DFT results

NaLiZnGeSe4 [Pc]
functional: optB88-vdW
atomic volume: 26 Å³ per atom

RhFeHf2 [P4/mmm, no. 123]
functional: r2SCAN
Hf-site Vzz: -0.89 ×10²¹ V/m²
quadrupole asymmetry parameter for hafnium: 0.00
absolute value of eQV_zz/h at the hafnium nucleus: 72.6 MHz
highest-frequency Hf NQR line: 15.6 MHz
Fe-site Vzz: 1.82 ×10²¹ V/m²
quadrupole asymmetry parameter for iron: 0.00

cubic TiW (100) [bcc (100)]/rock-salt HoS (100) stack
functional: r2SCAN+rVV10
W_sep: 1.91 J/m2
shortest nearest-neighbor distance across the interface: 2.44 angstrom
Φ(TiW) − Φ(HoS): 1.79 eV

TiRa3S5 [I4/mcm, no. 140]
functional: r2SCAN+rVV10
average on-site IFC (Ra): 64 N/m
average on-site IFC (Ti): 333 N/m
average on-site IFC (S): 99 N/m